Formula & Symmetry & Method & Remark & Result \\
\hline
HgSnBi2 & P4/mmm & r2SCAN meta-GGA & - & volume of the conventional unit cell (4 atoms) 123.2 Å³; volume per atom 30.80 Å³ \\
CdZnSeTe & P3m1 & PET-MAD-S 1.6 (machine-learned potential) & - & volume of the unit cell 114.9 Å³; number of formula units Z 1 \\
NaBrO3 & P213 & AM05 & - & cell volume V 312.8 Å³; number of atoms in the cell 20 \\
WIrO4 & Cmmm & r2SCAN meta-GGA & - & volume of the conventional unit cell 133.7 Å³; number of atoms in the cell 12; volume per atom 11.14 Å³ \\
GaN & P63/mmc & optB88-vdW & - & volume of the conventional unit cell 63.87 Å³; number of formula units Z 2 \\
Fe3CoNi6 & P21/m & GGA-PBEsol & - & volume of the unit cell (Z = 2) 212.4 Å³ \\
NaSnP & P4/nmm & MACE-MPA-0 (machine-learned potential) & - & volume of the conventional unit cell (6 atoms) 166.1 Å³ \\
AgHg2GaSe4 & I-42m & r2SCAN meta-GGA & - & cell volume V 434.6 Å³; number of atoms in the cell 16; volume per atom 27.16 Å³ \\
SrCa3Hf4O12 & Pm & r2SCANh & - & cell volume V 257.8 Å³; number of formula units Z 1; volume per atom 12.89 Å³ \\
Au3InSb2 & Cmcm & r2SCAN+rVV10 & - & cell volume V 550.1 Å³; number of formula units Z 4 \\
V4N3 & I4/mmm & r2SCAN meta-GGA & - & cell volume 131.3 Å³; number of formula units Z 2; volume per atom 9.376 Å³ \\
HgZn4S5 & R3m & PW91 & - & unit cell volume (hexagonal axes) 649.5 Å³; number of formula units Z 3 \\
Rb2LaBiTeS3 & Pm & GGA-PBEsol & - & cell volume V 250.9 Å³; number of formula units Z 1; volume per atom 31.36 Å³ \\
cubic antiperovskite Sr3SiO & - & HSE06 hybrid DFT & - & unit-cell volume 127.3 Å³; number of atoms in the cell 5; volume per atom 25.46 Å³ \\
Y5As4Se & Immm & r2SCAN meta-GGA & - & cell volume (Z = 2) 490.6 Å³ \\
ZrVN2 & P3m1 & MACE-MPA-0 (machine-learned potential) & - & unit-cell volume (Z = 3) 125.8 Å³ \\
Ti5Ru & C2/m & r2SCAN meta-GGA & - & volume of the conventional unit cell (Z = 2) 193.9 Å³ \\
GaIn5N6 & P3m1 & PET-OMat-S+D3(BJ) (machine-learned potential) & - & volume of the unit cell 180.6 Å³; number of formula units Z 1 \\
BaFBr & P-6m2 & GGA-PBEsol & - & unit-cell volume 78.52 Å³; number of formula units Z 1; volume per atom 26.17 Å³ \\
Fe3Pt & R-3m & PET-OMat-S (machine-learned potential) & - & unit cell volume (hexagonal axes, 12 atoms) 157.3 Å³ \\
MnMo4 & R-3m & DFT-LDA & not the ground state; doubtful & volume of the unit cell (hexagonal axes, Z = 3) 213.6 Å³ \\
WAl2OF5 & I4mm & r2SCAN meta-GGA & - & cell volume (18 atoms) 313.8 Å³; volume per atom 17.44 Å³ \\
LaCuGa & P63/mmc & r2SCAN meta-GGA & - & unit cell volume (Z = 2) 134.6 Å³ \\
YSc4N5 & C2/m & GGA-PBEsol & - & unit cell volume (20 atoms) 235.7 Å³ \\
ZnMo2O4 & P1 & r2SCAN+U & - & unit-cell volume 500.2 Å³; number of atoms in the cell 42 \\
Hf2TaNbV8 & R3m & PET-MAD-S 1.6 (machine-learned potential) & - & unit-cell volume (hexagonal axes, 36 atoms) 565.2 Å³ \\
B2 RuGa & Pm-3m & PET-MAD-S 1.6 (machine-learned potential) & - & unit cell volume (Z = 1) 26.95 Å³; volume per atom 13.48 Å³ \\
MoNi3 & Pm-3n & r2SCAN-L & - & unit cell volume (Z = 2) 95.83 Å³; volume per atom 11.98 Å³ \\
InSe3 & P1 & rVV10 & - & unit cell volume 238.7 Å³; number of atoms in the cell 8 \\
CsCuZrS3 & Cmcm & PBE+D3 & - & unit-cell volume (24 atoms) 557.8 Å³; volume per atom 23.24 Å³ \\
LiNiSi2 & Fm-3m & GGA-PBE & - & volume of the conventional unit cell 195.8 Å³; number of formula units Z 4 \\
Li2TaNbO6 & P4/m & PET-OMat-S (machine-learned potential) & - & cell volume 117.0 Å³; number of atoms in the cell 10; volume per atom 11.70 Å³ \\